Rb₂CoPd₂S₄ (Fmmm) by DFT-HSE06 -> cell volume (Z = 4) 890.6 Å³, volume per atom 24.74 Å³
WAl₄ (Cm) by HSE06+D3 -> cell volume 456.9 Å³, number of formula units Z 6
CsLiSnCl6 (P312) by MACE-MPA-0+D3(BJ) (machine-learned potential) -> cell volume 287.0 Å³, number of atoms in the cell 9
Sr2CdAgIn2 (Cm) by N12 -> cell volume 333.4 Å³, number of atoms in the cell 12, volume per atom 27.78 Å³